Calculated properties

Crystal; Case; Theory; Remark; σ[ε(+2/+1)] over sites, level referenced to the VBM [eV]; σ[ε(+1/0)] over sites, level referenced to the VBM [eV]
glassy Si33.33O66.67; zinc at an interstitial site (Zn_i); HSE06; "this method failed its lab check; a learned potential made the glass; HSE06 spreads holes too much in silica"; 0.33; 0.21